DFT results

At the r²SCAN level, CaCo3P2 (C2/m, No. 12) shows a total magnetic moment per formula unit of 2.39 μB.
At the HSE06 level, rutile GeO2 (P4_2/mnm, No. 136) shows a total magnetic moment per formula unit of 0.00 μB.
According to r²SCAN, PdSi3 (Cmcm) has a total magnetic moment per formula unit of 0.00 μB.
According to r²SCAN, ZnBe15Se16 (C2/m, No. 12) has a total magnetic moment per formula unit of 0.00 μB.
According to r2SCAN+rVV10, ZnCrO4 (Cmcm, No. 63) has a total magnetic moment per formula unit of 0.00 μB.
According to HSEsol, Cu16Zn8Sn7AsPTe7Se24 (Cm, No. 8) has a total magnetic moment per formula unit of 0.00 μB.
At the r²SCAN level, PaOF3 (C2/c) shows a total magnetic moment per formula unit of 0.00 μB.
At the r²SCAN level, CsCl-type LiAu shows a total magnetic moment per formula unit of 0.00 μB.
According to r²SCAN, SnTaSe2 (P6_3/mmc, No. 194) has a total magnetic moment per formula unit of 0.00 μB.
According to r²SCAN, YbAgF4 (I4/mcm, No. 140) has a total magnetic moment per formula unit of 0.00 μB.
At the r2SCAN+rVV10 level, KCuSb2TeSe3 (Cmcm, No. 63) shows a total magnetic moment per formula unit of 0.00 μB.
According to r²SCAN, Mn3InC (Pm-3m, No. 221) (remark: the magnetic order is undecided) has a total magnetic moment per formula unit of 0.00 μB.
According to r²SCAN, Ba8Hf7TiO24 (C2/m, No. 12) has a total magnetic moment per formula unit of 0.00 μB.
According to LDA, TiMnAs (P-62m, No. 189) has a total magnetic moment per formula unit of 0.27 μB.
At the r²SCAN level, BaSi2S5 (P-42_1c, No. 114) shows a total magnetic moment per formula unit of 0.00 μB.
At the r²SCAN level, Mn3Al5 (I4/mmm, No. 139) shows a total magnetic moment per formula unit of 2.79 μB.